Crystal; Space group; Case; Method; Remark; Result
NiCaF4; C2/c; -; r2SCAN+U; -; "second-order elastic constant C44 46.4 GPa; second-order elastic constant C55 43.3 GPa; second-order elastic constant C66 38.2 GPa; second-order elastic constant C15 5.4 GPa; second-order elastic constant C25 9.1 GPa; second-order elastic constant C35 -7.0 GPa"
TaAu; P4/nmm; -1.2% uniaxial strain along [100]; MN12-L; -; "D(E) averaged from about 0.2 eV below to about 0.2 eV above EF 0.746 states/eV per atom; average Fermi velocity 5.310 10⁵ m/s"
YSeO3F; P21/m; nitrogen-for-oxygen substitution (NO), 2e (0.08, 0.25, 0.48); r2SCAN with HSE06 band edges; -; "(1+/0) thermodynamic transition level above the valence band edge 1.89 eV; (1+/0) thermodynamic transition level below the conduction band edge 3.61 eV; (0/1-) thermodynamic transition level above the valence band edge 2.37 eV; (0/1-) thermodynamic transition level below the conduction band edge 3.13 eV"
Cd3Te2Se; Cmc21; -; WC; doubtful: it includes the strain energy of another functional's geometry; E_mix (ref. CdSe and CdTe, both P63mc) 3.561 meV/atom
InCu3O6; R-3m; -; DFT-r2SCAN; -; formation energy per atom -0.80 eV/atom
ZnTa3; P4/mmm; -; DFT-r2SCAN; -; "absorptive part of the interband relative permittivity at 0.5 eV 39; absorptive part of the interband relative permittivity at 0.75 eV 30; absorptive part of the interband relative permittivity at 1 eV 31; absorptive part of the interband relative permittivity at 1.25 eV 33; absorptive part of the interband relative permittivity at 1.5 eV 35; absorptive part of the interband relative permittivity at 2 eV 24"
BiN2F5; Immm; [010], [100] shear strain component = +1.2%; r2SCAN+D3(BJ); -; min. optical phonon freq. at Γ (imag. as negative) 45.60 cm^-1
Sc2Co2Sn; Cmmm; -; DFT-r2SCAN; -; "electric field gradient Vzz at Sc -1.47 ×10²¹ V/m²; quadrupole asymmetry parameter for scandium 0.42; size of the Sc NMR quadrupolar coupling CQ 7.83 MHz; position of the highest-frequency peak in the scandium NQR spectrum 1.65 MHz; electric field gradient Vzz at Co -2.32 ×10²¹ V/m²; quadrupole asymmetry parameter for cobalt 0.75"
Hf2Mg2Sc3; Cmmm; -; DFT-r2SCAN; -; "second-order elastic constant C11 136 GPa; second-order elastic constant C12 30.9 GPa; second-order elastic constant C13 26.6 GPa; second-order elastic constant C22 138 GPa; second-order elastic constant C23 7.2 GPa; second-order elastic constant C33 144 GPa"
Ca2SrP2; P-3m1; -; r2SCAN+rVV10; -; theoretical smallest direct gap 2.25 eV
BaAl4S7; Pmn21; -; DFT-r2SCAN; -; "average partial charge on barium by Bader partitioning 1.62 e; average partial charge on aluminum by Bader partitioning 2.35 e; average partial charge on sulfur by Bader partitioning -1.57 e"
AuKS2; P4/mbm; -; SevenNet-0 (machine-learned potential); -; volume 25.8 Å³/atom